| formula | symmetry | system | method | remark | result |
|---|---|---|---|---|---|
| Sc2InAl3N6 | P3m1 | - | r²SCAN | - | average volume per atom 10.0 A^3/atom |
| half-Heusler TiPtGe | - | ε_biax = -0.8% in the (001) plane | r²SCAN | - | lowest zone-center optical phonon frequency (negative if imaginary) 197.4 cm⁻¹ |
| NbRhCo2 | P4/mmm | - | SevenNet-l3i5 (machine-learned potential) | - | lowest zone-center optical phonon frequency (negative if imaginary) 40.19 cm⁻¹ |
| hexagonal Ti(10-11)/X1-La2SiO5(010) interface, fit 2 | - | - | r2SCAN+rVV10 with HSE06 band edges | this method failed a lab check: a barrier's change between two metals on one substrate | n-type Schottky barrier height 1.36 eV; p-type Schottky barrier height 4.88 eV |
| TaNi3Pd2 | Cmmm | - | r²SCAN | - | absorption cross section per unit volume of a small sphere in water from 400 to 700 nm 10 μm²/μm³; absorption cross section per unit volume of a small sphere in water from 700 to 1350 nm 2.8 μm²/μm³ |
| cubic CeO2(110)/rhombohedral SrCN2(01-12) interface | - | - | r2SCAN+rVV10 | - | work of separation (WoS) 1.55 J/m2; closest atomic contact across the interface 2.51 angstrom; potential step due to the interface dipole -0.336 eV |
| M-TbTaO4 | - | point defect H(i) | DD-RSH-CAM | 4f levels left out | E(+/-) - E_VBM 4.97 eV; E_CBM - E(+/-) 2.01 eV |
| Mn3Fe3Ga2 | P-6m2 | double counting: fixed, bands: r2scan, kelvin: 600 | r2SCAN+DMFT at 600 K with a fixed double counting | - | sensitivity of the electrical resistivity to a factor-of-ten decrease in the assumed scattering rate 1 %; thermoelectric power factor S²σ of the paramagnetic phase at 600 K from DMFT 0.0 μW/(cm K²); κ_e (DMFT, 600 K) 9.3 W/m·K |
| EuNi2B2C | I4/mmm | recoil-free γ-ray resonance absorption by europium-151 | r²SCAN | - | europium isomer shift referenced to EuF3 -5.5 mm/s |
| Ga3AlPN3 | Pm | - | HSE | - | mixing enthalpy with respect to Pm Ga3AlP4 and Pm Ga3AlN4 201.5 meV per atom |
| V10Ge6C | P-31m | - | r²SCAN | - | occupation n_2p per C atom 3.3; DOS-weighted average of E − E_F over occupied C 2p states -4.50 eV |
| HfPdSi | Pnma | - | r²SCAN | metallic, and in good metals electrons carry most of the heat | Pugh ratio (K/G) 1.79; longitudinal elastic wave velocity (v_l) 5.41 km s⁻¹; S-wave velocity V_S 3.06 km s⁻¹; Debye-averaged speed of sound 3.40 km s⁻¹; θ_D 402 K; theoretical minimum κ_L 1.0 W/m·K |